First-principles data

1. 2H-MoS$_{2}$ in P6$_{3}$/mmc, hexagonal, (H$_\text{i}$–O$_\text{S}$) defect complex: HSE06 magnetic moment (q = +1) 0 Bohr magnetons, magnetic moment (q = 0) 1 Bohr magnetons
2. wurtzite GaN in P6$_{3}$mc, hexagonal, (V$_\text{N}$–Sn$_\text{Ga}$) defect complex: HSE06 magnetic moment (q = +2) 0 Bohr magnetons, magnetic moment (q = +1) 1 Bohr magnetons, magnetic moment (q = 0) 0 Bohr magnetons
3. anatase (TiO$_{2}$), (Y$_\text{Ti}$–Nb$_\text{Ti}$) defect complex: HSE06 (remark: the host may rearrange around Nb_Ti–Y_Ti(+2)) magnetic moment (q = +2) 2 Bohr magnetons
4. hexagonal La$_{2}$O$_{3}$ in P$\bar{3}$m1, trigonal, (Zr$_\text{La}$–Al$_\text{La}$) defect complex: HSE06 magnetic moment (q = +1) 0 Bohr magnetons, magnetic moment (q = -1) 0 Bohr magnetons
5. θ-Al2O3 in C2/m, Hf on Al's site next to Hf on Al's site: HSE06 magnetic moment (q = +2) 0 Bohr magnetons, magnetic moment (q = +1) 1 Bohr magnetons, magnetic moment (q = 0) 0 Bohr magnetons
6. m-HfO$_{2}$, (V$_\text{O}$–N$_\text{O}$) defect complex: HSE06 (remark: the host may rearrange around N_O–v_O(+5)) magnetic moment (q = +5) 0 Bohr magnetons
7. zinc-blende ZnSe in F$\bar{4}$3m, cubic, (H$_\text{i}$–Li$_\text{Zn}$) defect complex: HSE06 magnetic moment (q = 0) 0 Bohr magnetons, magnetic moment (q = -2) 0 Bohr magnetons
8. diamond cubic Si, (Zn$_\text{Si}$–As$_\text{Si}$) defect complex: HSE06 (remark: another spin is within 0.1 eV) magnetic moment (q = +1) 2 Bohr magnetons